We ran DFT-r2SCAN on TlAcO$_3$ (P2$_1$/m) and found that its unit cell volume is 195.2 Å³ and its number of formula units Z is 2.
We ran r2SCAN+U on Pb8Fe3F24 (P-1) and found that its unit cell volume (Z = 1) is 510.3 Å³.
We ran DFT-r2SCAN on SrAu2In5 (Immm) and found that its cell volume V is 397.0 Å³, its number of formula units Z is 2 and its volume per atom is 24.81 Å³.
When Y$_2$GaSi$_3$ (Imm2) is calculated with DFT-r2SCAN, the unit cell volume is 234.1 Å³ and the number of atoms in the cell is 12.
When Ti4C2AsSe (P-6m2) is calculated with MACE-MPA-0 (machine-learned potential), the unit-cell volume is 106.8 Å³, the number of atoms in the cell is 8 and the volume per atom is 13.35 Å³.
When PdPtS2 (I4122) is calculated with PET-OMAD-S (machine-learned potential), the unit cell volume is 293.2 Å³ and the number of formula units Z is 4.
When ordered In$_{0.1}$Ga$_{0.1}$Al$_{0.8}$N (P4/m) is calculated with DFT-PBEsol, the unit cell volume is 177.6 Å³ and the number of atoms in the cell is 20.
We ran DFT-r2SCAN on Cl1 Lu1 O4 Sb2 (P4/mmm, No. 123) and found that its cell volume is 122.7 Å³, its number of atoms in the cell is 8 and its volume per atom is 15.34 Å³.